First-principles data

r²SCAN+rVV10 shifted to the HSE06 gap predicts that Cs₂GeOS₂ [C2/m] has a real part of the refractive index for E ∥ b at 589 nm of 1.79, a RI at 589 nm (57° from the c axis) of 1.88 and an index of refraction at 17° to the a-axis for a wavelength of 589 nm of 2.00. r²SCAN+U shifted to the HSE06 gap gives CuMgFeF₆ [P4₂nm] a no(589 nm) of 0.92 and a refractive index for 589 nm light polarised parallel to the c-axis of 0.68.